First-principles data

Within HSE06, Al4As3In2P3 [P3m1] is found to have a volume of the conventional unit cell of 279.9 Å³ and a number of atoms in the cell of 12. AuF4Mg [P21/c] was studied in LDA, where its volume of the conventional unit cell (Z = 2) equals 140.5 Å³. BCaCoMn3 [P6/mmm] was studied in r2SCAN, where its volume of the conventional unit cell equals 175.2 Å³ and its number of formula units Z equals 2. MnW [Pm-3m] was studied in PBE, where its volume of the conventional unit cell equals 27.10 Å³ and its number of atoms in the cell equals 2. Within PET-OMat-S (machine-learned potential), CrNaSe2 [C2/m] (remark: not the ground state) is found to have a volume of the conventional unit cell of 169.0 Å³ and a number of atoms in the cell of 8. ZrVSiGe [Pmm2] was studied in PET-OMat-S (machine-learned potential), where its volume of the conventional unit cell equals 66.72 Å³ and its number of atoms in the cell equals 4. Within PBEsol, PdSe [P63/mmc] is found to have a volume of the conventional unit cell of 71.37 Å³ and a number of atoms in the cell of 4. Al3Ni [R-3m] was studied in PBE, where its volume of the conventional unit cell (hexagonal axes) equals 174.9 Å³ and its number of formula units Z equals 3.